Within HSE06, cobalt phosphosulfide (CoPS) [P21/c] is found to have a volume of the conventional unit cell of 159.3 Å³ and a number of formula units Z of 4.